DFT results

According to r2SCAN, Cu2SiS3 (space group Cmc21) has a largest electro-optic tensor element rij of 1.25 pm/V, a maximum n³r of 28.5 pm/V and a maximum n³r/ε with ε along the applied field of 3.13 pm/V.
At the PET-OMat-S (machine-learned potential) level, tetragonal Ca2Rh (space group I4/mcm) shows a bulk modulus of 43 GPa.
At the r²SCAN+rVV10 level, tetragonal Cs5Br4Cl (space group I4/mmm) shows a convex hull distance ΔE_hull of 45 meV/atom, a crystal binding energy relative to isolated atoms of 3.18 eV atom⁻¹ and a crystal density of 3.68 g/cm3.
At the r²SCAN+U level, Cs3WF8 (space group I-42m) shows an absolute local spin moment on W including SOC of 0.51 Bohr magnetons and a total spin mag. moment incl. SO coupling of 0.99 μB per formula unit.
At the r2SCAN level, trigonal KAcZn2H8 (space group P-3) shows an ab-plane hole mass of 1.0 m_e and a hole effective mass along the c axis of 4.2 m_e.
According to r²SCAN+rVV10, monoclinic C12H15Cl2NO2S (space group Cc) has a hole effective mass at 17 degrees from the crystallographic a direction of 9.6 m_e and a hole effective mass along b of 9.6 m_e.
At the r2SCAN level, tetragonal ZrTiSnO6 (space group P4_2nm) shows an average Bader volume of Zr of 10.0 Å^3, an average Bader volume of Ti of 6.9 Å^3, an average Bader volume of Sn of 9.9 Å^3 and an average Bader volume of O of 13.2 Å^3.
At the r2SCAN level, monoclinic Ba3Au4Sn2 (space group C2/m) shows an electric field gradient (EFG) Vzz at tin nuclei of -12.4 ×10²¹ V/m² and an EFG asymmetry (Sn) of 0.47.